Computed values

Compound; Symmetry; Case; Theory; Remark; Result
La3V2N6; I4/mmm; -; DFT-r2SCAN; -; "single-crystal elastic constant C11 268 GPa; single-crystal elastic constant C12 151 GPa; single-crystal elastic constant C13 88.6 GPa; single-crystal elastic constant C33 283 GPa; single-crystal elastic constant C44 74.1 GPa; single-crystal elastic constant C66 150 GPa"
molybdenum oxytrifluoride (100) surface; P2_1/c; -; DFT-r2SCAN; -; surface ionization potential 6.85 eV
Nb6FeSn; Pm-3; -; DFT-r2SCAN; -; maximum spin moment within an atomic sphere 2.76 μ_B
Zr2CuAg3Si4; C222; -; DFT-PBEsol; doubtful: it relaxed to a cell whose proportions differ from the given one's by over 8%; formation energy from the elements -0.31 eV/atom
RuIr; Pmmn; -; DFT-r2SCAN; -; resistivity–mean free path product along the worst axis 5.76 ×10⁻¹⁶ Ω m²
BaAu2Ge; I-4m2; -; DFT-r2SCAN; -; "average QTAIM charge of Ba 1.38 e; average QTAIM charge of Au -0.67 e; average QTAIM charge of Ge -0.03 e"
Zr3Zn3C (100) surface; Fd-3m; 4 Zr termination above Zr; DFT-r2SCAN; -; work function φ 3.55 eV
WMo2Cr; F-43m; -2.25% biaxial strain in the (001) plane, other dimensions held; DFT-PBEsol; -; lowest optical-branch frequency at the BZ center (negative for an imaginary mode) 193.7 1/cm